crystal  symmetry  functional  remark  result
BaS<sub>3</sub>  P-42<sub>1</sub>m, #113  r²SCAN+rVV10 and r²SCAN  signs depend on the cell's orientation  e<sub>14</sub> -0.24 C/m2; e<sub>36</sub> -0.37 C/m2
F<sub>2</sub>O<sub>2</sub>Se<sub>2</sub>  C2, #5  r²SCAN+rVV10 and r²SCAN  signs depend on the cell's orientation  e<sub>14</sub> -0.29 C/m2; e<sub>16</sub> 0.87 C/m2; e<sub>21</sub> 1.24 C/m2; e<sub>22</sub> 1.52 C/m2; e<sub>23</sub> 0.41 C/m2; e<sub>25</sub> -0.17 C/m2
CaO<sub>7</sub>Ti<sub>2</sub>Zn<sub>2</sub>  Imm2, #44  r2SCAN meta-GGA  signs depend on the cell's orientation  e<sub>15</sub> 0.83 C/m2; e<sub>24</sub> 0.81 C/m2; e<sub>31</sub> -0.11 C/m2; e<sub>32</sub> 0.27 C/m2; e<sub>33</sub> 1.42 C/m2
AgPSi  R3m, #160  r2SCAN meta-GGA  signs depend on the cell's orientation  e<sub>15</sub> -0.08 C/m2; e<sub>22</sub> 0.07 C/m2; e<sub>31</sub> -0.03 C/m2; e<sub>33</sub> 0.25 C/m2